## TaVSi (Imma)
DFT (r2SCAN) results
density of states within about 0.2 eV of the Fermi energy: 0.636 states/eV per atom
direction-averaged Drude plasma frequency: 3.434 eV
orientationally averaged ρλ figure of merit: 14.38 10⁻¹⁶ Ω m²

## NiCuAl (Cmcm)
WC results
density of states within about 0.2 eV of the Fermi energy: 0.302 states/eV per atom

## Sr3PtAl2InSb2 (Amm2)
DFT (PBEsol) results
density of states within about 0.2 eV of the Fermi energy: 0.302 states/eV per atom

## Mg$_{4}$ScRh$_{5}$ (P4/mmm), (110) facet, thickness t = 4.4 Å
DFT (PBEsol) results
density of states within about 0.2 eV of the Fermi energy: 1.059 states/eV per atom